First-principles data

vdW-DF-cx run on cubic cadmium telluride, -1% biaxial strain in the (110) plane finished: calculated band gap = 0.56 eV; vs experimental value: unstrained CdTe (zinc blende, F-43m): band gap = 1.5 eV
HSE06 run on Ta2ScO6 (P321) finished: calculated band gap = 0.00 eV
HSE06 run on ZnTl3Li3Br8 (R-3m) finished: calculated band gap = 2.62 eV
HSE06 run on RbGdTi2O6 (Cmc21) finished: calculated band gap = 4.51 eV
r²SCAN run on AgLa2O2 (I4/mmm) finished: calculated band gap = 0.00 eV
HSE06 run on Zn2CuNaCl6 (C2/c) finished: calculated band gap = 3.64 eV
HSE06 run on AlCuI4 (I-4) finished: calculated band gap = 4.00 eV
BLYP run on ordered MgS0.25Se0.75 (Pm-3m), +1.6% uniaxial strain along [110] finished: calculated band gap = 1.82 eV
r²SCAN run on Ga10Os3Tm2 (P4/mbm) (remark: 4f levels left out) finished: calculated band gap = 0.00 eV
HSE06 run on Ir4RhV (Cmmm) finished: calculated band gap = 0.00 eV
r²SCAN run on AcLiSi (P63/mmc) finished: calculated band gap = 0.00 eV
r2SCAN+rVV10 run on HgNiPaSe3 (P-1) finished: calculated band gap = 0.31 eV
HSE06 run on sulfur (C2221) finished: calculated band gap = 2.61 eV; vs experimental value: S (orthorhombic, Fddd): band gap = 2.6 eV
HSE06 run on TiSi6(BH4)4F24 (R3) finished: calculated band gap = 5.54 eV
LDA run on CoSb2F12 (P-1) finished: calculated band gap = 0.00 eV
HSE06 run on NbZrBaRbO6 (R-3m) finished: calculated band gap = 3.77 eV